r2SCAN meta-GGA run on SrCa3ZnSi7 (space group P-6m2) finished: volume of the conventional unit cell = 253.4 Å³, number of formula units Z = 1, volume per atom = 21.12 Å³